First-principles data

## Fe5CoPt2 [No. 139]
r2SCAN results
EFG Vzz (Co): 2.16 ×10²¹ V/m²
ηQ(Co): 0.00
absolute value of the nuclear quadrupole coupling constant of cobalt: 21.9 MHz
position of the highest-frequency peak in the cobalt NQR spectrum: 4.70 MHz

## Bi2GeO5 [No. 36]
r2SCAN shifted to the HSE06 gap results
refractive index for 589 nm light polarised parallel to the a-axis: 2.19
real part of the refractive index for E ∥ b at 589 nm: 2.23
n (E ∥ c, λ = 589 nm): 2.24

## Zn4B6O12Se [I-43m], electrons
r2SCAN+SOC results
absolute Seebeck coefficient S(T = 900 K) at doping level N = 1e+18 cm⁻³: -544 μV/K
absolute Seebeck coefficient S(T = 900 K) at doping level N = 1e+19 cm⁻³: -347 μV/K
absolute Seebeck coefficient S(T = 900 K) at doping level N = 1e+20 cm⁻³: -164 μV/K

## CsHgAlSe3 [C2/c]
r2SCAN results
enthalpy of formation: -1.0 eV per atom

## PtCr2O8 [No. 12]
r2SCAN+rVV10 results
modulus of elasticity in shear: 24.9 GPa
E-modulus: 61.2 GPa
Poisson's ratio ν: 0.23
mass density: 5.14 g/cc
B: 28.3 GPa
universal anisotropy factor AU: 4.9

## C17H13BF2N2O [P-1]
r2SCAN+rVV10 results
C–H nearest-neighbor distance: 1.08 Å
C–N nearest-neighbor distance: 1.30 Å
C–O nearest-neighbor distance: 1.32 Å
minimum C–C interatomic distance: 1.37 Å
B–F nearest-neighbor distance: 1.39 Å

## La3Fe2Si4 [No. 12]
r2SCAN results
C11: 128 GPa
C12: 67.7 GPa
C13: 30.7 GPa
C22: 140 GPa
C23: 35.6 GPa
C33: 161 GPa

## Mo2CoB2 [No. 71]
r2SCAN results
root mean square displacement (RMSD) of Mo along the crystallographic a axis at 298 K: 0.047 Å
root-mean-square displacement of molybdenum atoms along b at 298 K: 0.047 Å
root-mean-square displacement of molybdenum along the c axis at 298 K: 0.045 Å
root mean square displacement (RMSD) of Co along the crystallographic a axis at 298 K: 0.059 Å
root-mean-square displacement of cobalt atoms along b at 298 K: 0.048 Å
root-mean-square displacement of cobalt along the c axis at 298 K: 0.052 Å